Crystal  Space group  Method  Result
SrAc2Te3S3  Pmmn, orthorhombic  r²SCAN+rVV10  magnetization M 0.00 μ_B/atom
KBaTeBr  R3m, rhombohedral  HSE  calculated E_g 2.38 eV